Calculated properties

Q: What does r²SCAN give for hexagonal K$_6$MgO$_4$ (P6$_3$mc, no. 186)?
A: The calculated minimum direct band gap is 2.24 eV.

Q: What does r²SCAN give for monoclinic Ba$_8$SrGa$_2$ (C2/m, no. 12)?
A: The Ba-5d N(E$_F$) per eV per Ba atom is 0.59, the Sr-4d N(E$_F$) per eV per Sr atom is 0.47, the Ga-4s N(E$_F$) per eV per Ga atom is 0.015 and the Ga-4p N(E$_F$) per eV per Ga atom is 0.74.